DFT results

LDA run on ordered Ta0.5Nb1.5AsBi (Pmm2, #25) finished: conventional cell volume = 157.1 Å³, number of atoms in the cell = 8, volume per atom = 19.64 Å³
r2SCAN+rVV10 run on MnGeO2 (Cmc2_1, #36) finished: volume of the conventional unit cell (16 atoms) = 212.0 Å³
r2SCAN+rVV10 run on GaB4N2P3 (R3m) finished: cell volume V (hexagonal axes) = 324.6 Å³, number of atoms in the cell = 30
r²SCAN run on TiTaFeRh (F-43m) finished: unit cell volume (16 atoms) = 236.3 Å³
r²SCAN run on Rh2LiSi2 (P4/mbm, #127) finished: unit cell volume = 133.7 Å³, number of atoms in the cell = 10, volume per atom = 13.37 Å³
EAM (force field) run on Pt2NiCo (P-1, #2) finished: unit cell volume (8 atoms) = 101.9 Å³
r²SCAN run on ZnSr2N2 (I4/mmm, #139) finished: unit-cell volume = 189.6 Å³, number of atoms in the cell = 10, volume per atom = 18.96 Å³
AM05 run on Zn3Be2S4Se (I-4m2, #119) finished: unit cell volume = 356.5 Å³, number of formula units Z = 2
rev-vdW-DF2 run on CuS2C2O6Cl6 (P-1, #2) finished: conventional cell volume = 279.3 Å³, number of atoms in the cell = 17
GGA-PBEsol run on PdNiRh4Ti2 (Cmmm, #65) finished: conventional cell volume (Z = 2) = 215.0 Å³
r2SCAN+rVV10 run on MnCrV4 (P4/mmm, #123) finished: conventional cell volume = 73.38 Å³, number of atoms in the cell = 6
HSE run on Sn2RbCsF6 (Amm2, #38) finished: unit cell volume = 488.9 Å³, number of formula units Z = 2, volume per atom = 24.44 Å³
r²SCAN run on AlIn2As3 (Cm, #8) finished: volume of the unit cell (Z = 2) = 267.0 Å³, volume per atom = 22.25 Å³
GGA-PBE run on Cr2Y3Si3 (Cmcm, #63) finished: conventional cell volume (Z = 4) = 628.2 Å³
HSE run on PVO4 (Cmcm, #63) finished: cell volume V = 241.5 Å³, number of formula units Z = 4
GGA-PBE run on HfNbP (Pnma, #62) finished: unit cell volume = 206.4 Å³, number of atoms in the cell = 12
r²SCAN run on fcc La (Fm-3m) finished: unit cell volume (4 atoms) = 146.8 Å³, volume per atom = 36.70 Å³
GGA-PBEsol run on GeSc2Te4 (I-4m2, #119) finished: unit cell volume = 399.3 Å³, number of formula units Z = 2, volume per atom = 28.52 Å³
MS-PBEl run on Zr5Zn (P4/mmm) finished: cell volume V (6 atoms) = 130.7 Å³
r²SCAN run on FeAgCsF6 (C2/c, #15) finished: cell volume V = 614.9 Å³, number of atoms in the cell = 36
PET-OMAD-S+D3(BJ) (machine-learned potential) run on zinc-blende GaSb finished: unit cell volume (Z = 4) = 219.9 Å³
r2SCAN+rVV10 run on SnTe (Pnma, #62) finished: cell volume (8 atoms) = 259.1 Å³
r²SCAN run on TcReTi2 (Fm-3m, #225) finished: cell volume V = 237.8 Å³, number of formula units Z = 4
r2SCAN+rVV10 run on CoTmI (P-3m1, #164) finished: unit cell volume = 153.7 Å³, number of atoms in the cell = 6, volume per atom = 25.62 Å³
r²SCAN run on Ir3Ti5C (P6_3/mcm, #193) finished: cell volume V = 258.1 Å³, number of formula units Z = 2
PBE+D3 run on rock-salt NaF (Fm-3m) finished: volume of the unit cell = 100.9 Å³, number of formula units Z = 4
GGA-PBE run on Ga3AlBi4 (R3m) finished: volume of the unit cell (hexagonal axes, 24 atoms) = 817.6 Å³
r2SCAN+rVV10 run on Ir2Ni2S5 (P-1, #2) finished: cell volume V = 274.0 Å³, number of atoms in the cell = 18
HSE run on BiBaAsO6 (P312, #149) finished: unit cell volume = 138.5 Å³, number of formula units Z = 1, volume per atom = 15.38 Å³
rev-vdW-DF2 run on AuAgCa2 (Amm2, #38) finished: unit cell volume (8 atoms) = 206.3 Å³
SevenNet-0+D3(BJ) (machine-learned potential) run on Hf2ZrTiO8 (P2/m) finished: cell volume = 146.1 Å³, number of formula units Z = 1
MACE-MPA-0 (machine-learned potential) run on ordered Ti0.5Zr0.5SiO4 (I-4m2, #119) finished: unit cell volume (24 atoms) = 256.5 Å³, volume per atom = 10.69 Å³